Computed values

Fd-3m LaRh2(100) on Cm AlGa3N4(010) [wurtzite (11-20)] by r2SCAN+rVV10 (remark: this method failed a lab check: work of separation) → work of separation W_sep 2.47 J/m2
Pm-3m Ti3AlN(100) on Fm-3m ScS(100) by r2SCAN+rVV10 → work of separation W_sep 1.52 J/m2, shortest interatomic distance across the interface 2.29 angstrom, ΔΦ (film relative to the substrate) 1.09 eV
Ba2ZnSb2(010) covered by Au(111) by r2SCAN+rVV10 (remark: this method failed a lab check: work of separation) → work of separation W_sep 1.24 J/m2
Mo(110)/CaWO4(112) (scheelite structure) by r2SCAN+rVV10 (remark: this method failed a lab check: a work of adhesion's change between two substrates) → work of separation W_sep 1.24 J/m2, W_adh (upper limit 2 × metal surface energy) 1.24 J/m2, θc 129 degrees
tetragonal BaTiO3(100) covered by LaSeF(10-10) by r2SCAN+rVV10 → work of separation W_sep 0.779 J/m2, shortest interatomic distance across the interface 1.99 angstrom, potential step due to the interface dipole -0.452 eV
Pnma SrHfO3(010) on Pm-3m SrTiO3(100) by r2SCAN+rVV10 → work of separation W_sep 3.04 J/m2, shortest interatomic distance across the interface 1.95 angstrom, potential step due to the interface dipole -2.71 eV
MgAg(111) covered by CaAg(010) by r2SCAN+rVV10 → work of separation W_sep 1.63 J/m2, shortest interatomic distance across the interface 2.83 angstrom, ΔΦ (film relative to the substrate) -1.17 eV
Sm2O2S(01-11) covered by NaCl(100) by r2SCAN+rVV10 → work of separation W_sep 0.646 J/m2, shortest interatomic distance across the interface 2.34 angstrom, potential step due to the interface dipole -0.606 eV